Simulation summary

We ran r²SCAN+rVV10 on C9H12N6O5 (#2) and found that its formation energy relative to the convex hull is 204 meV atom⁻¹, its atomisation energy per atom is 4.76 eV atom⁻¹ and its ρ is 1.72 g/cc.
When EuB3H12 (#226) is calculated with r2SCAN meta-GGA, the formation energy relative to the convex hull is 77 meV atom⁻¹, the atomisation energy per atom is 3.28 eV atom⁻¹ and the ρ is 1.85 g/cc.